At the r2SCAN+SOC level, Zn3Ir4Si (space group I4/mmm) shows a unit cell volume of 212.4 Å³ and a number of atoms in the cell of 16.
According to GGA-PBE, TaGe (space group F-43m) has a volume of the unit cell (8 atoms) of 200.3 Å³ and a volume per atom of 25.04 Å³.
According to HSE, ICl (space group P2_1/c) (remark: it relaxed far from the starting structure) has a unit cell volume (16 atoms) of 719.5 Å³.
At the r²SCAN level, AgSe (space group C2/c) shows a unit cell volume (Z = 4) of 180.2 Å³.
At the PET-OMAD-S+D3(BJ) (machine-learned potential) level, Sb2S3 (space group R-3m) shows a cell volume V (hexagonal axes) of 334.8 Å³, a number of formula units Z of 3 and a volume per atom of 22.32 Å³.
At the DFT-LDA level, Si3C (space group Imm2) shows a unit-cell volume of 230.1 Å³ and a number of atoms in the cell of 16.
According to PBE+D3(BJ), paraguanajuatite (Bi2Se3) has a volume of the unit cell (hexagonal axes) of 422.8 Å³ and a number of atoms in the cell of 15.
At the PET-OMAD-S (machine-learned potential) level, AlGaN2 (space group C2/m) shows a cell volume V of 141.7 Å³, a number of formula units Z of 4 and a volume per atom of 8.858 Å³.
At the r²SCAN level, AlCoSc (space group Pnma) shows a unit cell volume of 187.3 Å³, a number of atoms in the cell of 12 and a volume per atom of 15.61 Å³.
At the MACE-MPA-0 (machine-learned potential) level, Mg2NaCsP2 (space group P4mm) shows a cell volume V of 165.1 Å³ and a number of formula units Z of 1.
According to r²SCAN, NaK2SbO4 (space group P2/c) has a unit-cell volume (16 atoms) of 236.6 Å³.
According to RPBE, ZrHfCN (space group P3m1) has a unit-cell volume (4 atoms) of 50.67 Å³.
At the GGA-PBEsol level, ZnHgCd2S4 (space group Pm) shows a volume of the unit cell of 187.7 Å³ and a number of formula units Z of 1.
According to rev-vdW-DF2, ScInN2 (space group Pmma) has a volume of the conventional unit cell (8 atoms) of 113.4 Å³ and a volume per atom of 14.17 Å³.
According to PET-OMat-S+D3(BJ) (machine-learned potential), Ag2HgGeS2Se2 (space group P1) has a unit cell volume (Z = 1) of 194.1 Å³.
According to SevenNet-l3i5 (machine-learned potential), Co2PtPd (space group P4mm) has a unit cell volume (12 atoms) of 163.1 Å³.